Computed values

When Ba5Nb4O15 (P-3m1) is calculated with MACE-MPA-0 (machine-learned potential), the cell volume (Z = 1) is 361.4 Å³. When K2SbAsF10 (P1) is calculated with r2SCAN+rVV10, the cell volume (14 atoms) is 213.5 Å³. We ran GGA-PBEsol on rhombohedral LiSbO3 (#167) and found that its unit cell volume (hexagonal axes) is 313.8 Å³ and its number of atoms in the cell is 30. We ran GGA-PBE on NbVO4 (I-4m2) and found that its conventional cell volume (12 atoms) is 148.6 Å³.